First-principles data

Tl3PS3 in R3m
functional: PBEsol
unit-cell volume (hexagonal axes, Z = 3): 523.2 Å³

SrY2O4 in R3m
functional: HSEsol
unit-cell volume (hexagonal axes, Z = 6): 679.1 Å³
volume per atom: 16.17 Å³

AuTlP in C2/m
functional: r2SCAN+rVV10
cell volume V (12 atoms): 278.4 Å³
volume per atom: 23.20 Å³

Li2Zn2AsP in P-4m2
functional: PBE
unit-cell volume: 100.7 Å³
number of atoms in the cell: 6